Computed values

monoclinic Cs2RbPaSe4 (space group P2/m, #10)
functional: r2SCAN+rVV10
hole mass (along b): 0.94 m_e
hole mass (at 15° from c): 1.0 m_e
hole mass (at 15° from the normal to the bc plane): 1.7 m_e

Mg3CoPd2In3 (space group P-62m)
functional: r2SCAN
net magnetic moment: 0.00 μB per atom

ε-Mg2(PO4)(OH)
functional: r2SCAN
mean Bader basin volume (Mg): 4.8 Å³
mean Bader basin volume (H): 2.7 Å³
mean Bader basin volume (P): 2.7 Å³
mean Bader basin volume (O): 15.7 Å³

tetragonal CaScPt2Al (space group I-4m2, #119)
functional: r2SCAN
mean Bader charge (Ca): 1.44 e
mean Bader charge (Sc): 1.57 e
mean Bader charge (Pt): -2.31 e
mean Bader charge (Al): 1.61 e